Q: What does DFT-r2SCAN give for Au2Al (No. 62)?
A: The unit-cell volume is 197.8 Å³ and the number of formula units Z is 4.

Task: estimate the DFT-r2SCAN result for HfNbFe3Rh (No. 160).
Answer: unit cell volume (hexagonal axes) 262.3 Å³ and number of atoms in the cell 18

Q: What does DFT-HSE06 give for La2Ir2RhHg (C2/m)?
A: The unit cell volume is 239.9 Å³, the number of atoms in the cell is 12 and the volume per atom is 19.99 Å³.

Q: What does revPBE give for α-cristobalite-like carbon dioxide (No. 92)?
A: The unit cell volume (Z = 4) is 95.23 Å³ and the volume per atom is 7.936 Å³.

Q: What does MACE-MPA-0 (machine-learned potential) give for VIrNiSi3 (R3m)?
A: The conventional cell volume (hexagonal axes, Z = 3) is 265.1 Å³.

Task: estimate the DFT-PBEsol result for PtGe3Se3Te (No. 123).
Answer: volume of the unit cell (8 atoms) 167.2 Å³

Q: What does DFT-PBEsol give for Ti (Fm-3m)?
A: The volume of the unit cell is 66.75 Å³ and the number of atoms in the cell is 4.

Q: What does DFT-HSE06 give for BaLaZn2Si2 (No. 164)?
A: The volume of the conventional unit cell (Z = 1) is 148.7 Å³.

Task: estimate the PET-OMAD-S (machine-learned potential) result for Li2AuP (No. 63).
Answer: volume of the unit cell 257.2 Å³, number of atoms in the cell 16 and volume per atom 16.07 Å³

Task: estimate the r2SCAN+rVV10 result for K2MgH2F2 (No. 139).
Answer: volume of the conventional unit cell 213.8 Å³ and number of atoms in the cell 14

Q: What does r2SCAN+rVV10 give for BiSb2S5 (No. 5)?
A: The cell volume is 3215 Å³ and the number of formula units Z is 16.

Q: What does DFT-PBEsol give for MgW (Cmmm)?
A: The unit-cell volume (Z = 2) is 66.52 Å³ and the volume per atom is 16.63 Å³.

Q: What does rev-vdW-DF2 give for PtAgCu2 (No. 139)?
A: The unit cell volume (8 atoms) is 111.8 Å³.

Task: estimate the DFT-r2SCAN result for Te2O5 (P21).
Answer: cell volume V (14 atoms) 199.5 Å³

Q: What does rev-vdW-DF2 give for tetragonal germanium phosphide?
A: The cell volume V is 72.32 Å³ and the number of atoms in the cell is 4.

Q: What does r2SCAN+rVV10 give for C15H11BF2N2 (C2/c)?
A: The unit cell volume (Z = 4) is 1210 Å³.